Calculated properties

Crystal & Symmetry & Theory & Remark & Result \\
\hline
VSn2TaO8 & Immm & MACE-MPA-0 (machine-learned potential) & - & unit cell volume (48 atoms) 581.3 Å³; volume per atom 12.11 Å³ \\
TiBi & P2$_1$3 & mBEEF & - & unit cell volume 169.5 Å³; number of formula units Z 4 \\
CuAlAt$_4$ & I$\bar{4}$ & r2SCAN+rVV10 & - & unit cell volume (12 atoms) 461.5 Å³ \\
LiAlSiSe4 & I-4 & HSE12 & - & unit cell volume 338.1 Å³; number of formula units Z 2 \\
KAg$_3$CdC$_6$N$_6$ & P312 & SevenNet-0 (machine-learned potential) & - & unit cell volume (Z = 1) 373.2 Å³ \\
double perovskite La$_2$NiTiO$_6$ & - & r2SCAN meta-GGA & - & unit cell volume (Z = 2) 242.0 Å³ \\
Zn$_6$SSe$_2$Te$_3$ & P3m1 & DFT (PBEsol) & - & unit cell volume 294.7 Å³; number of atoms in the cell 12 \\
Sn3Ge2C3 & R3m & DFT (PBEsol) & - & unit cell volume (hexagonal axes) 420.2 Å³; number of formula units Z 3; volume per atom 17.51 Å³ \\
CdHg$_4$Se$_5$ & Imm2 & SevenNet-l3i5 (machine-learned potential) & - & unit cell volume 614.5 Å³; number of atoms in the cell 20 \\
Ga2Al2SiO8 & C2/m & r2SCAN meta-GGA & - & unit cell volume (Z = 2) 256.4 Å³ \\
ZnAl$_2$Se$_4$ & I$\bar{4}$ & HSE06 hybrid DFT & - & unit cell volume 341.2 Å³; number of formula units Z 2 \\
CsGaS$_2$ & C2 & DFT-LDA & doubtful & unit cell volume (16 atoms) 499.0 Å³; volume per atom 31.19 Å³ \\
trigonal NiPtCs2H6 & No. 164 & PET-OMat-S (machine-learned potential) & - & unit cell volume (Z = 1) 174.1 Å³ \\
Pt$_2$Al$_3$Si & Pmma & r2SCAN meta-GGA & - & unit cell volume (Z = 2) 200.3 Å³ \\
β-GaSe & - & PBE+D3(BJ) & - & unit cell volume 197.2 Å³; number of formula units Z 4 \\
BaSrZr2O6 & P4/mmm & MACE-MPA-0 (machine-learned potential) & - & unit cell volume (10 atoms) 151.0 Å³ \\
Ti$_3$Pt$_3$GeSi$_2$ & P$\bar{6}$2m & DFT (PBEsol) & - & unit cell volume 134.8 Å³; number of formula units Z 1; volume per atom 14.98 Å³ \\
GaAl3P2NAs & Pm & HSE06 hybrid DFT & - & unit cell volume 144.6 Å³; number of formula units Z 1 \\
ceria (CeO$_2$) & Fm$\bar{3}$m & MACE-MPA-0 (machine-learned potential) & - & unit cell volume (12 atoms) 162.9 Å³; volume per atom 13.58 Å³ \\
SnGeO$_4$ & P$\bar{4}$2$_1$m & DFT (PBE) & - & unit cell volume (12 atoms) 133.1 Å³; volume per atom 11.09 Å³ \\
MnFe$_8$Pt$_3$ & P2/m & HSE06 hybrid DFT & not the ground state; doubtful & unit cell volume 167.2 Å³; number of atoms in the cell 12 \\
L10 CoPt & P4/mmm & r2SCAN meta-GGA & - & unit cell volume (2 atoms) 26.72 Å³ \\
Sc$_2$AlN$_3$ & P$\bar{3}$m1 & DFT (PBEsol) & - & unit cell volume (Z = 1) 61.23 Å³ \\
Be$_2$AsN$_3$ & Cmc2$_1$ & PBEsol+D3(BJ) & - & unit cell volume (Z = 4) 204.5 Å³ \\